DFT results

With r2SCAN+rVV10, we obtain for amorphous Ta64Mg36 oxide (remark: a learned potential made the glass; this method failed its lab check; its conductivities tend to be low) a κ_AF at 600 K of 0.917 W/mK. Calculations on amorphous As24Se68Te8 with r2SCAN+rVV10 (remark: a learned potential made the glass; this method failed its lab check; its conductivities tend to be low) yield a κ_AF at 100 K of 0.132 W/mK, a κ_AF at 150 K of 0.139 W/mK, a κ_AF at 200 K of 0.142 W/mK, a κ_AF at 250 K of 0.144 W/mK, a κ_AF at 400 K of 0.146 W/mK and a κ_AF at 500 K of 0.146 W/mK. With r2SCAN+rVV10, we obtain for Y–Hf–O glass (18.2 at.% Y, 18.2 at.% Hf and 63.6 at.% O) (remark: a learned potential made the glass; this method failed its lab check; its conductivities tend to be low) a κ_AF at 600 K of 0.953 W/mK. With r2SCAN+rVV10, we obtain for Ge₀.₂₇Te₀.₇₃ glass (remark: a learned potential made the glass; this method failed its lab check; its conductivities tend to be low) a κ_AF at 600 K of 0.128 W/mK. Calculations on amorphous As29Ge10In9Se52 with r2SCAN+rVV10 (remark: a learned potential made the glass; this method failed its lab check; its conductivities tend to be low) yield a κ_AF at 600 K of 0.156 W/mK. Calculations on Ge₀.₄₃Si₀.₂₁S₀.₃₆ glass with r2SCAN+rVV10 (remark: a learned potential made the glass; this method failed its lab check; its conductivities tend to be low) yield a κ_AF at 600 K of 0.288 W/mK. Calculations on Sn₀.₅₁Ga₀.₃Hf₀.₁₉O₁.₈₅ glass with r2SCAN+rVV10 (remark: a learned potential made the glass; this method failed its lab check; its conductivities tend to be low) yield a κ_AF at 100 K of 0.421 W/mK, a κ_AF at 150 K of 0.573 W/mK, a κ_AF at 200 K of 0.682 W/mK, a κ_AF at 250 K of 0.760 W/mK, a κ_AF at 400 K of 0.886 W/mK and a κ_AF at 500 K of 0.925 W/mK. Calculations on Ta₀.₅La₀.₃₁Hf₀.₁₉O₂.₀₉₅ glass with r2SCAN+rVV10 (remark: a learned potential made the glass; this method failed its lab check; its conductivities tend to be low) yield a κ_AF at 600 K of 0.801 W/mK.